Crystal, Symmetry, Method, Remark, me* [mₑ]
ordered MgTe0.2Se0.8, "Immm, #71", TASK, doubtful, 0.34
CaLa2SnO6, R3, LDA, -, 0.58
CaMn(PO4)2, C2/m, r2SCAN+U, -, 17.00
Fe2P2O7, "P2_1/c, #14", r2SCAN+U, -, 16.00
Li2YAcTe4, "P2/m, #10", r2SCAN+rVV10, -, 0.45
K6LiFe24S26Cl, "Pmm2, #25", r2SCAN, -, 7.90
RbNaRuO3, C2/c, r2SCAN, -, 4.00
CmAt2, "R3m, #160", r2SCAN+rVV10, -, 1.60
RbLaGeSe4, "P2_1, #4", r2SCAN+rVV10, -, 0.90
MgGeP2O8, "C2/m, #12", r2SCAN+rVV10, -, 0.57
Li4SrSb2, "R-3m, #166", LDA, -, 0.36
Al2SeS2, C2/m, r2SCAN+rVV10, -, 0.64
ordered Sn0.125Ge0.125Si0.75, "I-4, #82", r2SCAN, -, 0.27
Hg3Zn4S7, "I-4m2, #119", PBEsol, -, 0.09
Cs2CaP2O6, "R-3m, #166", r2SCAN, -, 0.85
Ba2CaAg2S4, "C2/m, #12", r2SCAN+rVV10, -, 0.38